Simulation summary

formula	symmetry	theory	result
CuHf2N3	Cmc21	HSE	unit cell volume 339.4 Å³; number of atoms in the cell 24
tetragonal NbTiSr2O6	P4/mmm	PET-OMat-S (machine-learned potential)	unit cell volume (Z = 1) 130.2 Å³; volume per atom 13.02 Å³
monoclinic Pb2GeSiO6	P2_1/m	r²SCAN	unit cell volume 315.4 Å³; number of formula units Z 2
tetragonal GaHfSc2C	P4/mmm	OFR2	unit cell volume 86.46 Å³; number of formula units Z 1
orthorhombic VMo3S8	Pmm2	PBE+D3(BJ)	unit cell volume (12 atoms) 203.6 Å³; volume per atom 16.97 Å³
MgGa2As2	Cmmm	r²SCAN	unit cell volume 205.1 Å³; number of formula units Z 2
cubic YGd3O6	Ia-3	r²SCAN	unit cell volume (80 atoms) 1244 Å³
CuInSn	R-3m	SOGGA11	unit cell volume (hexagonal axes, Z = 6) 408.5 Å³; volume per atom 22.69 Å³
rock-salt WC	-	MACE-MPA-0 (machine-learned potential)	unit cell volume 81.70 Å³; number of formula units Z 4
Au3InAl	P21/m	PET-OMAD-S (machine-learned potential)	unit cell volume (10 atoms) 186.7 Å³
monoclinic Al3BN2As2	Cm	r²SCAN	unit cell volume 223.4 Å³; number of formula units Z 2; volume per atom 13.96 Å³
monoclinic PtSn2S6	C2/m	r2SCAN+D3(BJ)	unit cell volume 388.8 Å³; number of formula units Z 2
orthorhombic Ruddlesden–Popper Ni3La4O10	Cmce	DFT-LDA	unit cell volume 770.4 Å³; number of formula units Z 4
CaScSb	P4/nmm	r²SCAN	unit cell volume 164.1 Å³; number of formula units Z 2
tetragonal RhSr2O4	I4_1/acd	r²SCAN	unit cell volume 766.6 Å³; number of formula units Z 8
trigonal Cd3I5	P3m1	r2SCAN+rVV10	unit cell volume (Z = 2) 578.2 Å³
LiAgTa2O6	R32	r²SCAN	unit cell volume (hexagonal axes) 344.3 Å³; number of formula units Z 3
Hf3NbFe8	P3m1	PET-OMat-S (machine-learned potential)	unit cell volume 164.6 Å³; number of formula units Z 1
tetragonal BiIn2As	P-4m2	GGA-PBEsol	unit cell volume (Z = 1) 131.5 Å³; volume per atom 32.87 Å³
rhombohedral GaHf2C	R-3m	HSE	unit cell volume (hexagonal axes) 195.0 Å³; number of formula units Z 3
monoclinic AlGa2P3	Cc	GGA-PBEsol	unit cell volume (Z = 4) 485.7 Å³; volume per atom 20.24 Å³
Fe3Ni5	Pmm2	EAM (force field)	unit cell volume (8 atoms) 89.26 Å³
tetragonal ordered ZnSe0.5Te0.25S0.25	I-42m	r2SCAN+rVV10	unit cell volume 366.5 Å³; number of atoms in the cell 16
orthorhombic Hg3Zn3SeTe5	Pmm2	GGA-PBEsol	unit cell volume (12 atoms) 361.3 Å³